crystal; space group; system; theory; remark; result; experiment
Bi2Sn4P(10-11) slab; R-3m; 11.0 Å thin film; DFT-HSE06; doubtful: it includes the strain energy of another functional's geometry; surface energy per unit area 0.4 J/m^2; -
Hg2Eu; P6/mmm; -; N12; -; magnetic moment 2.3 μ_B/atom; -
Ti5ZrMg4O16(110) slab; P1; -; DFT-r2SCAN; -; surface energy per unit area 1.3 J/m^2; -
BaMgAg2As2O8; P-3; -; DFT (LDA); doubtful: it includes the strain energy of another functional's geometry; formation energy per atom -1.7 eV/atom; -
AgCu3Al2; P3m1; -; DFT-r2SCAN; -; "DOS near EF (about ±0.2 eV) 0.295 states/eV per atom; direction-averaged Drude plasma frequency 7.356 eV; ωp (basal plane) 7.096 eV; intraband plasma frequency ωp (E ∥ c) 7.850 eV; ⟨ρλ⟩ (orientational average) 9.496 10⁻¹⁶ Ω m²; basal-plane resistivity scaling figure of merit (ρ0λ) 9.332 10⁻¹⁶ Ω m²"; -
Ga4Au6La; P-6m2; -; DFT-r2SCAN; -; "interband part of Im ε(ω) at a photon energy of 3 eV 12; interband part of Im ε(ω) at a photon energy of 5 eV 5.7"; -
Cu2AgAsTe4; Pmn2_1; -; DFT-r2SCAN; -; "DOS near EF (about ±0.4 eV) 0.342 states/eV per atom; modulus of rigidity (Hill average) 19.06 GPa; polycrystalline Young's modulus (Hill) 50.91 GPa; isotropic Poisson ratio (VRH) 0.336; polycrystalline P-wave velocity 3.559 km s⁻¹; transverse elastic wave velocity in the polycrystal 1.771 km s⁻¹"; -
C22H28Ag2N4O10S2; P-1; -; r2SCAN+rVV10; -; effective mass of electrons 1.90 m₀; -
amorphous Ge36As20Te19Se25; -; -; r2SCAN+rVV10; a learned potential made the glass; "harmonic lattice specific heat CV at 500 K 0.288 J/(g K); harmonic lattice specific heat CV at 600 K 0.289 J/(g K)"; -
Tl3Rb3Cl2Br4; Cm; -; DFT (LDA); doubtful: it includes the strain energy of another functional's geometry; Tl3ClBr2–Rb3ClBr2 mixing energy (P-3m1 endmembers as reference) -3.379 meV atom⁻¹; -
WNb2MnLi4O12; P1; -; r2SCAN+U; -; magnetic moment 0.0 μ_B/atom; -
Sn2Ir2LuLi; P6_3/mmc; -; DFT-PBEsol; -; "density 12.23 g/cm³; energy relative to the most stable decomposition products 44 meV atom⁻¹; density of states at the Fermi level 0.57 per eV per atom"; -
RhCrTa6; I4/mmm; -; DFT-r2SCAN; -; "average Bader charge of Ta 0.28 e; average Bader charge of Cr -0.15 e; average Bader charge of Rh -1.55 e"; -
NaAl2Sb2O6F; R32; -; DFT-r2SCAN; -; formation energy per atom -2.3 eV/atom; -
KLiSnSe2; C2/m; -; r2SCAN+rVV10; -; "hole density-of-states effective mass 2.4 m₀; effective valence band density of states (300 K) 9.4e+19 cm⁻³; energy offset between the first and second valence bands 0.39 eV"; -
Ir2Mg2B; Immm; -; DFT-r2SCAN; -; "Ir 5d PDOS per atom integrated over occupied states 8.3; iridium 5d band centre (filled states only, Fermi level at zero) -3.33 eV; B 2p PDOS per atom integrated over occupied states 2.7; boron 2p band centre (filled states only, Fermi level at zero) -5.09 eV"; -
barium aluminum niobate; Fm-3m; +2% strain applied along the [111] axis; DFT-PBEsol; -; "lowest Γ-point phonon frequency excluding acoustic modes (imaginary reported as negative) 124.9 cm^-1; mean electronic dielectric constant ε∞ 4.946; static refractive index n(0) averaged over directions 2.224; Δn (ne − no) 0.009"; -
Cu2CdSnTe4; I-42m; N on Te's site; r2SCAN+rVV10 with HSE06 band edges; -; "(0/-) level relative to the valence band maximum 0.04 eV; (0/-) level's depth below the conduction band minimum 0.67 eV"; -
yttrium sesquisulfide; Pnma; S interstitial (S_i); r2SCAN with HSE06 band edges; further charges may be stable; "(2+/0) level relative to the valence band maximum 0.75 eV; (2+/0) level's depth below the conduction band minimum 0.70 eV"; -
disodium hexatitanate; C2/m; -; DFT-r2SCAN; -; calculated band-gap energy 3.5 eV; band gap 3.5 eV (powder)
In2PtRhLa; P4/nmm; -; DFT-r2SCAN; -; "average Bader charge of La 1.66 e; average Bader charge of Rh -0.89 e; average Bader charge of Pt -1.51 e; average Bader charge of In 0.37 e"; -
PbLaH; Cmcm; -; DFT-r2SCAN; -; N(EF) with SOC 0.26 per eV per atom; -
RuSr3O5; P6_3/mmc; -; DFT-r2SCAN; -; "density 5.09 g/cm³; energy relative to the most stable decomposition products 302 meV atom⁻¹; E_coh 5.07 eV/atom; density of states at the Fermi level 0.06 per eV per atom"; -
Ba2SrRuO6; I4/m; -0.5% biaxial strain in the (001) plane; DFT-r2SCAN; "not the ground state; without LO-TO splitting"; maximum zone-center phonon frequency (no LO-TO splitting) 740 cm^-1; -
orthorhombic copper diselenide (010) deposited on cubic barium stannate (110); -; -; r2SCAN+rVV10; this method failed a lab check: work of separation; ideal work of separation (W_sep) 0.71 J/m^2; -
Zn2Mg7Ba3; R-3m; -; DFT-r2SCAN; -; formation energy per atom -0.1 eV/atom; -
CoNd2BaS5; I4/mcm; T = 600 K; DFT-r2SCAN; -; "50% thermal conductivity accumulation frequency 41 cm^-1; 90% thermal conductivity accumulation frequency 136 cm^-1"; -
Ti5VC4; C2/m; -; DFT-r2SCAN; -; "400–700 nm absorption cross section per volume of a sphere in water in the small-particle limit 15 μm²/μm³; 700–1350 nm absorption cross section per volume of a sphere in water in the small-particle limit 5.3 μm²/μm³"; -
Bi2YO4Br; P4/mmm; -; GW (G0W0@r2SCAN); -; "calculated direct gap Eg^dir 3.16 eV; VBM quasiparticle weight Z 0.78; QP renormalization factor Z_CBM 0.83; calculated Eg^SOC 2.51 eV; calculated minimum direct band gap with spin-orbit coupling 2.96 eV"; -
Mg2Zn2In3; Cmmm; -; DFT-r2SCAN; -; "magnitude of the Zn quadrupole coupling constant 15.7 MHz; highest zero-field quadrupole resonance frequency of the Zn nuclei 4.46 MHz"; -
PtRhMoNb; Pmmm; -; DFT-r2SCAN; -; "interband part of Im ε(ω) at a photon energy of 0.5 eV 43; interband part of Im ε(ω) at a photon energy of 0.75 eV 31; interband part of Im ε(ω) at a photon energy of 1 eV 35; interband part of Im ε(ω) at a photon energy of 1.25 eV 38; interband part of Im ε(ω) at a photon energy of 1.5 eV 39; interband part of Im ε(ω) at a photon energy of 2 eV 41"; -
ScPSe; P4/nmm; -; DFT (LDA); -; formation energy per atom -1.4 eV/atom; -